Calculated properties

| crystal | symmetry | theory | result |
|---|---|---|---|
| BiIn4 | P-3m1 | TM | volume of the conventional unit cell (5 atoms) 132.0 Å³; volume per atom 26.39 Å³ |
| CaMg4Pd | Cmcm | r2SCAN | cell volume V 545.5 Å³; number of formula units Z 4; volume per atom 22.73 Å³ |
| As2Be | I4122 | r²SCAN+rVV10 | unit-cell volume 214.8 Å³; number of atoms in the cell 12; volume per atom 17.90 Å³ |
| Ba2La2O5 | P21/c | PBEsol | cell volume (18 atoms) 317.0 Å³ |
| BNb2Rh6 | I4/mmm | r2SCAN | volume of the conventional unit cell (Z = 4) 496.1 Å³ |
| C3Hf8N2 | C2/m | r2SCAN | conventional cell volume (Z = 2) 385.3 Å³ |
| Se6Ta2W | P-6m2 | rev-vdW-DF2 | volume of the conventional unit cell 199.1 Å³; number of atoms in the cell 9; volume per atom 22.13 Å³ |
| PtRu | P-3m1 | MS-B86bl | volume of the conventional unit cell 57.03 Å³; number of atoms in the cell 4 |
| L12 Ni3Sn | Pm-3m | rev-vdW-DF2 | volume of the conventional unit cell (Z = 1) 51.03 Å³ |
| CdK3P2Rb | R3m | SCAN+rVV10 | volume of the conventional unit cell (hexagonal axes, 21 atoms) 764.7 Å³; volume per atom 36.41 Å³ |
| B2Ir7Y3 | R-3m | r2SCAN | unit cell volume (hexagonal axes) 564.8 Å³; number of formula units Z 3 |
| α-Sn | Fd-3m | r2SCAN | unit-cell volume 283.1 Å³; number of atoms in the cell 8 |